DFT results

tantalum(V) oxide (Ta2O5) (space group Cmcm)
functional: r²SCAN
C_v(50 K): 23.1 J/(mol K)
C_v(100 K): 56.0 J/(mol K)
C_v(200 K): 101.5 J/(mol K)
C_v(298 K): 128.1 J/(mol K)
C_v(600 K): 158.9 J/(mol K)
C_v(1000 K): 168.7 J/(mol K)
lab value: Ta2O5 (phase not stated): heat capacity = 135.2 J/(mol K) (298.15 K)